Hf2TiHg3B4 [P-3m1] | a learned potential, on a structure that the potential relaxed and DFT didn't | MLIP-relaxed volume (no DFT relaxation): 13.76 Å³/atom | ΔE_f with both energy and relaxation from an ML potential instead of DFT: -0.668 eV per atom | ML-potential decomposition energy (negative if stable, structure relaxed by the potential and not by DFT): 25 meV/atom
Ga2Pd5O8 [P2/m] | a learned potential, on a structure that the potential relaxed and DFT didn't | MLIP-relaxed volume (no DFT relaxation): 12.03 Å³/atom | ΔE_f with both energy and relaxation from an ML potential instead of DFT: -1.089 eV per atom | ML-potential decomposition energy (negative if stable, structure relaxed by the potential and not by DFT): 63 meV/atom